Calculated properties

La3Ni2Pd2Ge4 (Immm)
functional: r²SCAN
CIELAB lightness: 68
a* coordinate in CIELAB color space: 1
b* coordinate in CIELAB colour space: -4
chroma C*: 4

Ti₂MoCr (Fm3̄m)
functional: GGA-PBEsol
remark: not the ground state
lowest q = 0 optical phonon frequency ν_opt (minus sign if imaginary): 145.4 cm^-1

SrAlGe (P6̄m2)
functional: r²SCAN
Al 3p orbital occupancy per atom: 2.5
Al 3p-band center vs. EF (occupied states): -3.27 eV
Ge 4s orbital occupancy per atom: 1.3
Ge 4s-band center vs. EF (occupied states): -9.43 eV
Ge 4p orbital occupancy per atom: 3.5
Ge 4p-band center vs. EF (occupied states): -3.05 eV

Ag₂HgSnSe₄ (I4̄2m)
functional: r²SCAN
lowest q = 0 optical phonon frequency ν_opt (minus sign if imaginary): 17.73 cm^-1

BaCu₆P₂ (P4/mmm)
functional: r²SCAN
average volume per atom: 16 A^3/atom

Ba₄InSbO₈ (Cmmm)
functional: r²SCAN
rms vibrational amplitude of barium along a single axis at T = 0 K: 0.036 Å
rms vibrational amplitude of indium along a single axis at T = 0 K: 0.031 Å
rms vibrational amplitude of antimony along a single axis at T = 0 K: 0.029 Å
rms vibrational amplitude of oxygen along a single axis at T = 0 K: 0.063 Å

ScAl₃C₃ (P6₃/mmc)
functional: HSE06 + SOC
intrinsic σ/τ along the a axis at 600 K: 0.0043 ×10¹⁸ per Ω m s
intrinsic σ/τ along the a axis at 900 K: 0.089 ×10¹⁸ per Ω m s
conductivity-to-relaxation-time ratio (undoped, c direction, 600 K): 0.0076 ×10¹⁸ per Ω m s
conductivity-to-relaxation-time ratio (undoped, c direction, 900 K): 0.14 ×10¹⁸ per Ω m s

Zr₂Ti₅Co₂Rh (P4/mbm)
functional: r²SCAN
DOS(EF): 0.91 per eV per atom